Computed values

r2SCAN+rVV10 gives LiF (100)/rhombohedral InSe (0001) a work of separation of 0.204 J/m², a shortest distance across of 3.10 Å and an interface dipole of 0.187 eV.
r2SCAN+rVV10 gives Ti3InN (100)/AgI (100) (remark: this method failed a lab check: work of separation) a work of separation of 1.40 J/m².
r2SCAN+rVV10 predicts that BaZrO3 (110)/MgTiO3 (10-14) has a work of separation of 1.89 J/m², a shortest distance across of 1.82 Å and an interface dipole of -0.509 eV.
r2SCAN+rVV10 gives NiAl (110)/MoO3 (100) (remark: this method failed a lab check: work of separation) a work of separation of 1.41 J/m².
r2SCAN+rVV10 gives Ti2AlC (0001)/Nb3Te (110) a work of separation of 3.90 J/m², a shortest distance across of 2.56 Å and a contact potential of 0.69 eV.
r2SCAN+rVV10 predicts that Ag2BaSnSe4 (100)/cubic ZnS (110) has a work of separation of 0.359 J/m², a shortest distance across of 2.42 Å and an interface dipole of -0.0691 eV.
r2SCAN+rVV10 gives ZnCN2 (100)/BeO (10-10) a work of separation of 0.691 J/m², a shortest distance across of 1.85 Å and an interface dipole of -0.00645 eV.
r2SCAN+rVV10 gives P63/mmc PtSn(10-10) on I4/mcm Fe2B(101) a work of separation of 2.34 J/m², a shortest distance across of 2.18 Å and a contact potential of 0.32 eV.
r2SCAN+rVV10 gives LaCrO3 (100)/LaRhO3 (100) a work of separation of 3.55 J/m², a shortest distance across of 1.98 Å and an interface dipole of 0.195 eV.
r2SCAN+rVV10 gives monoclinic BiVO4 (11-1)/BiO2 (001) a work of separation of 0.787 J/m², a shortest distance across of 2.18 Å and an interface dipole of 0.0425 eV.
r2SCAN+rVV10 gives Fm-3m Pd(110) on Pm-3m NdCd(110), fit 2 a work of separation of 4.16 J/m², a shortest distance across of 2.73 Å and a contact potential of 1.36 eV.
r2SCAN+rVV10 predicts that SrF2 (111)/RbDyS2 (0001) has a work of separation of 0.203 J/m², a shortest distance across of 3.00 Å and an interface dipole of 0.529 eV.